crystal  space group  theory  result
RbLi2AsSe4  I-42m  r2SCAN+rVV10  cell volume V (16 atoms) 421.6 Å³
Pt3AuSi (platinum gold silicide)  P4/nmm, #129  r²SCAN  unit-cell volume 158.3 Å³; number of formula units Z 2
CrAlF6 (chromium aluminum fluoride)  Fm-3m, #225  GGA-PBEsol  unit cell volume 405.6 Å³; number of formula units Z 4; volume per atom 12.68 Å³
PbZn3Te4  P3m1  optB88-vdW  volume of the conventional unit cell 271.0 Å³; number of formula units Z 1